## Hg2Te2Se3S (Cm), +1.5% biaxial strain in the (001) plane, other dimensions held
rVV10 results
energy relative to the unstrained cell: 3.770 meV/atom
mean in-plane stress, positive in tension: 1.374 GPa